Computed values

r2SCAN run on EuCoOSe in P63mc, #186 finished: plasma frequency = 0.59 eV, rms Fermi velocity = 0.86 ×10⁵ m/s, resistivity times mean free path = 163 ×10⁻¹⁶ Ω m², lowest plasma frequency = 0.55 eV, highest plasma frequency = 0.66 eV, resistivity times mean free path along best axis = 155 ×10⁻¹⁶ Ω m²
r2SCAN+rVV10 run on MgIn6Bi2 in C2/c finished: plasma frequency = 4.68 eV, rms Fermi velocity = 7.50 ×10⁵ m/s, resistivity times mean free path = 18.1 ×10⁻¹⁶ Ω m², lowest plasma frequency = 4.37 eV, highest plasma frequency = 5.13 eV, resistivity times mean free path along best axis = 15.4 ×10⁻¹⁶ Ω m²
r2SCAN run on YSc2Cu2 in Cmcm, #63 finished: plasma frequency = 3.60 eV, rms Fermi velocity = 3.35 ×10⁵ m/s, resistivity times mean free path = 13.6 ×10⁻¹⁶ Ω m², lowest plasma frequency = 2.62 eV, highest plasma frequency = 4.05 eV, resistivity times mean free path along best axis = 10.6 ×10⁻¹⁶ Ω m²
r2SCAN run on Sc5SnGe2 in I4/mcm, #140 finished: plasma frequency = 1.68 eV, rms Fermi velocity = 1.74 ×10⁵ m/s, resistivity times mean free path = 35.5 ×10⁻¹⁶ Ω m², lowest plasma frequency = 1.61 eV, highest plasma frequency = 1.72 eV, resistivity times mean free path along best axis = 35.3 ×10⁻¹⁶ Ω m²
r2SCAN run on HfNb3Ga2C2 in P3m1, #156 finished: plasma frequency = 3.49 eV, rms Fermi velocity = 4.45 ×10⁵ m/s, resistivity times mean free path = 19.4 ×10⁻¹⁶ Ω m², lowest plasma frequency = 2.66 eV, highest plasma frequency = 3.84 eV, resistivity times mean free path along best axis = 16.8 ×10⁻¹⁶ Ω m²
r2SCAN run on Co2VGe in Fm-3m, #225 finished: plasma frequency = 3.22 eV, rms Fermi velocity = 2.53 ×10⁵ m/s, resistivity times mean free path = 12.8 ×10⁻¹⁶ Ω m², spin polarisation of current = 100 %
r2SCAN run on Hf4IrGa3 in Pmm2 finished: plasma frequency = 3.50 eV, rms Fermi velocity = 4.31 ×10⁵ m/s, resistivity times mean free path = 18.1 ×10⁻¹⁶ Ω m², lowest plasma frequency = 2.21 eV, highest plasma frequency = 4.05 eV, resistivity times mean free path along best axis = 14.0 ×10⁻¹⁶ Ω m²
r2SCAN+rVV10 run on Sc3Te4 in R3m, #160 finished: plasma frequency = 2.13 eV, rms Fermi velocity = 3.85 ×10⁵ m/s, resistivity times mean free path = 42.4 ×10⁻¹⁶ Ω m², lowest plasma frequency = 0.19 eV, highest plasma frequency = 2.60 eV, resistivity times mean free path along best axis = 28.3 ×10⁻¹⁶ Ω m²
r2SCAN run on BaPd5As3 in Cmcm, #63 finished: plasma frequency = 2.40 eV, rms Fermi velocity = 3.41 ×10⁵ m/s, resistivity times mean free path = 31.8 ×10⁻¹⁶ Ω m², lowest plasma frequency = 1.93 eV, highest plasma frequency = 3.10 eV, resistivity times mean free path along best axis = 21.0 ×10⁻¹⁶ Ω m²
r2SCAN run on BaSr5Mg4 in P4/mmm, #123 finished: plasma frequency = 3.34 eV, rms Fermi velocity = 4.73 ×10⁵ m/s, resistivity times mean free path = 22.8 ×10⁻¹⁶ Ω m², lowest plasma frequency = 2.12 eV, highest plasma frequency = 3.81 eV, resistivity times mean free path along best axis = 17.5 ×10⁻¹⁶ Ω m²
r2SCAN run on La6Mg5Ga in Cmmm, #65 finished: plasma frequency = 2.30 eV, rms Fermi velocity = 2.51 ×10⁵ m/s, resistivity times mean free path = 25.8 ×10⁻¹⁶ Ω m², lowest plasma frequency = 1.86 eV, highest plasma frequency = 2.80 eV, resistivity times mean free path along best axis = 20.1 ×10⁻¹⁶ Ω m²
r2SCAN run on Au2InSn2 in P21/m, #11 finished: plasma frequency = 5.93 eV, rms Fermi velocity = 9.01 ×10⁵ m/s, resistivity times mean free path = 13.4 ×10⁻¹⁶ Ω m², lowest plasma frequency = 5.11 eV, highest plasma frequency = 6.33 eV, resistivity times mean free path along best axis = 12.0 ×10⁻¹⁶ Ω m²
r2SCAN run on La3PdAg2 in Cmmm, #65 finished: plasma frequency = 4.12 eV, rms Fermi velocity = 4.48 ×10⁵ m/s, resistivity times mean free path = 13.7 ×10⁻¹⁶ Ω m², lowest plasma frequency = 3.67 eV, highest plasma frequency = 4.38 eV, resistivity times mean free path along best axis = 11.7 ×10⁻¹⁶ Ω m²
r2SCAN run on SrNi3Cu9 in C2/m, #12 finished: plasma frequency = 4.07 eV, rms Fermi velocity = 4.45 ×10⁵ m/s, resistivity times mean free path = 13.9 ×10⁻¹⁶ Ω m², lowest plasma frequency = 3.83 eV, highest plasma frequency = 4.39 eV, resistivity times mean free path along best axis = 11.8 ×10⁻¹⁶ Ω m²
r2SCAN run on Hf2CoPd in C2/m, #12 finished: plasma frequency = 2.47 eV, rms Fermi velocity = 3.04 ×10⁵ m/s, resistivity times mean free path = 26.3 ×10⁻¹⁶ Ω m², lowest plasma frequency = 2.20 eV, highest plasma frequency = 2.72 eV, resistivity times mean free path along best axis = 22.0 ×10⁻¹⁶ Ω m²
r2SCAN run on Mg2NbIr5B2 in P4/mbm finished: plasma frequency = 3.52 eV, rms Fermi velocity = 4.62 ×10⁵ m/s, resistivity times mean free path = 22.0 ×10⁻¹⁶ Ω m², lowest plasma frequency = 2.96 eV, highest plasma frequency = 4.42 eV, resistivity times mean free path along best axis = 12.6 ×10⁻¹⁶ Ω m²
r2SCAN run on YAl11 in I41/amd finished: plasma frequency = 5.56 eV, rms Fermi velocity = 7.25 ×10⁵ m/s, resistivity times mean free path = 12.5 ×10⁻¹⁶ Ω m², lowest plasma frequency = 5.05 eV, highest plasma frequency = 6.46 eV, resistivity times mean free path along best axis = 9.82 ×10⁻¹⁶ Ω m²
r2SCAN+rVV10 run on Sr2Rh3PdBi4 in P-4m2 finished: plasma frequency = 4.00 eV, rms Fermi velocity = 5.00 ×10⁵ m/s, resistivity times mean free path = 16.1 ×10⁻¹⁶ Ω m², lowest plasma frequency = 2.57 eV, highest plasma frequency = 4.55 eV, resistivity times mean free path along best axis = 12.5 ×10⁻¹⁶ Ω m²
r2SCAN run on MgPtCu4 in F-43m, #216 finished: plasma frequency = 5.78 eV, rms Fermi velocity = 6.88 ×10⁵ m/s, resistivity times mean free path = 10.6 ×10⁻¹⁶ Ω m²
r2SCAN run on Nb3ZnC2 in P63/mmc, #194 finished: plasma frequency = 3.11 eV, rms Fermi velocity = 3.67 ×10⁵ m/s, resistivity times mean free path = 19.4 ×10⁻¹⁶ Ω m², lowest plasma frequency = 2.37 eV, highest plasma frequency = 3.43 eV, resistivity times mean free path along best axis = 16.2 ×10⁻¹⁶ Ω m²
r2SCAN run on Sc6Pt2In in Immm, #71 finished: plasma frequency = 1.36 eV, rms Fermi velocity = 1.37 ×10⁵ m/s, resistivity times mean free path = 40.4 ×10⁻¹⁶ Ω m², lowest plasma frequency = 1.28 eV, highest plasma frequency = 1.39 eV, resistivity times mean free path along best axis = 38.4 ×10⁻¹⁶ Ω m²
r2SCAN run on LiYb2InGe2 in Pnma, #62 finished: plasma frequency = 0.96 eV, rms Fermi velocity = 2.37 ×10⁵ m/s, resistivity times mean free path = 146 ×10⁻¹⁶ Ω m², lowest plasma frequency = 0.50 eV, highest plasma frequency = 1.46 eV, resistivity times mean free path along best axis = 69.1 ×10⁻¹⁶ Ω m²
r2SCAN run on LaScMgIn in F-43m finished: plasma frequency = 2.50 eV, rms Fermi velocity = 2.86 ×10⁵ m/s, resistivity times mean free path = 23.6 ×10⁻¹⁶ Ω m²
r2SCAN run on Mg2Ag4Zn in Cmmm, #65 finished: plasma frequency = 6.86 eV, rms Fermi velocity = 10.4 ×10⁵ m/s, resistivity times mean free path = 11.4 ×10⁻¹⁶ Ω m², lowest plasma frequency = 5.81 eV, highest plasma frequency = 8.17 eV, resistivity times mean free path along best axis = 8.65 ×10⁻¹⁶ Ω m²